Simulation summary

1. InCdPS [No. 160]: r2SCAN+rVV10 mean linear thermal expansion (100 K) 0.7 ppm/K, mean linear thermal expansion (200 K) 3.4 ppm/K, mean linear thermal expansion (300 K) 4.4 ppm/K, mean linear thermal expansion (400 K) 4.8 ppm/K, mean linear thermal expansion (500 K) 5.0 ppm/K, mean linear thermal expansion (700 K) 5.2 ppm/K
2. Mg₂PN₃ [No. 36]: DFT (r2SCAN) mean linear thermal expansion (100 K) 1.0 ppm/K, mean linear thermal expansion (200 K) 3.4 ppm/K, mean linear thermal expansion (300 K) 5.0 ppm/K, mean linear thermal expansion (400 K) 6.0 ppm/K, mean linear thermal expansion (500 K) 6.6 ppm/K, mean linear thermal expansion (700 K) 7.2 ppm/K
3. hexagonal copper(I) ferrite: r2SCAN+U mean linear thermal expansion (1000 K) 7.9 ppm/K, mean linear thermal expansion (1300 K) 8.0 ppm/K
4. CaAl2Si2 [P-3m1]: DFT (r2SCAN) mean linear thermal expansion (1000 K) 12.0 ppm/K
5. BaLaAlO4 [P212121]: DFT (r2SCAN) mean linear thermal expansion (100 K) 6.9 ppm/K, mean linear thermal expansion (200 K) 9.6 ppm/K, mean linear thermal expansion (300 K) 10.7 ppm/K, mean linear thermal expansion (400 K) 11.3 ppm/K, mean linear thermal expansion (500 K) 11.6 ppm/K, mean linear thermal expansion (700 K) 12.0 ppm/K
6. Cu3Au-type Ir₃Ta: DFT (r2SCAN) mean linear thermal expansion (1000 K) 6.4 ppm/K, mean linear thermal expansion (1300 K) 6.4 ppm/K
7. Ni₄BaO₈ [No. 166]: r2SCAN+U mean linear thermal expansion (100 K) 2.2 ppm/K, mean linear thermal expansion (200 K) 4.5 ppm/K, mean linear thermal expansion (300 K) 6.0 ppm/K, mean linear thermal expansion (400 K) 6.8 ppm/K, mean linear thermal expansion (500 K) 7.2 ppm/K, mean linear thermal expansion (700 K) 7.6 ppm/K
8. spinel manganous ferrite [No. 227]: r2SCAN+U mean linear thermal expansion (100 K) 1.5 ppm/K, mean linear thermal expansion (200 K) 4.7 ppm/K, mean linear thermal expansion (300 K) 6.4 ppm/K, mean linear thermal expansion (400 K) 7.2 ppm/K, mean linear thermal expansion (500 K) 7.6 ppm/K, mean linear thermal expansion (700 K) 8.0 ppm/K; vs measured: linear thermal expansion coefficient = 12.5 10⁻⁶/K (298 to 1073 K)
9. Ti₅B₆ [No. 65]: DFT (r2SCAN) mean linear thermal expansion (100 K) 1.4 ppm/K, mean linear thermal expansion (200 K) 4.1 ppm/K, mean linear thermal expansion (300 K) 5.8 ppm/K, mean linear thermal expansion (400 K) 6.8 ppm/K, mean linear thermal expansion (500 K) 7.3 ppm/K, mean linear thermal expansion (700 K) 7.9 ppm/K
10. Pd16S7 [I-43m]: DFT (r2SCAN) mean linear thermal expansion (1000 K) 13.2 ppm/K, mean linear thermal expansion (1300 K) 13.3 ppm/K
11. CaMgGeO4 [Pnma]: DFT (r2SCAN) mean linear thermal expansion (1000 K) 11.6 ppm/K, mean linear thermal expansion (1300 K) 11.7 ppm/K
12. CuMgP [No. 62]: DFT (r2SCAN) mean linear thermal expansion (100 K) 10.9 ppm/K, mean linear thermal expansion (200 K) 16.1 ppm/K, mean linear thermal expansion (300 K) 17.7 ppm/K, mean linear thermal expansion (400 K) 18.3 ppm/K, mean linear thermal expansion (500 K) 18.6 ppm/K, mean linear thermal expansion (700 K) 18.9 ppm/K